DFT results

HSE06 run on monoclinic Rb2KYF6, neutral F-site vacancy (VF) (site 2 of 3), 40 atoms per supercell finished: greatest distance moved by any host atom = 0.143 angstrom
PBEsol run on CoZnSnO4 (Imma), neutral Co interstitial, 28-atom cell finished: greatest distance moved by any host atom = 0.323 angstrom
r2SCAN run on Zr3ZnIn2 (P4/mmm, no. 123), neutral O in an interstitial position (O_i), 24 atoms per supercell finished: greatest distance moved by any host atom = 0.248 angstrom